First-principles data

With PBEsol, we obtain for trigonal Ta<sub>3</sub>Cr<sub>7</sub>FeAl in #156 a volume per atom of 13 Å³ per atom.

With r2SCAN+rVV10, we obtain for Cl7Cs3Ir in P4/mbm a volume per atom of 31 Å³ per atom.

Calculations on orthorhombic HfTi<sub>2</sub>Pt<sub>4</sub>Sb<sub>4</sub> in #42 with PET-OMat-S (machine-learned potential) yield a volume per atom of 22 Å³ per atom.

Calculations on monoclinic FeCoPd<sub>4</sub>Si<sub>10</sub> in #12 with PET-OMat-S (machine-learned potential) yield a volume per atom of 13 Å³ per atom.